DFT results

K2MgCl4 (space group P21) by r2SCAN → formation energy -2.19 eV per atom
IrAu (space group #221) by PBEsol (remark: without LO-TO splitting) → highest zone-center phonon frequency 179 cm⁻¹
Zr10Sn3Si3 (space group #189), He at an interstitial site by r2SCAN → binding energy of one added He atom -1.85 eV, volume that one added He atom takes up 4.7 Å³, change of the cell's net moment with one He atom added 0.00 μB
Al6SiGe (space group P-6m2) by PBE+D3(BJ) → density of states within about 0.4 eV of the Fermi level 0.435 states/eV per atom, energy of mixing from Al3Ge and Al3Si in the P63/mmc structure 4.815 meV/atom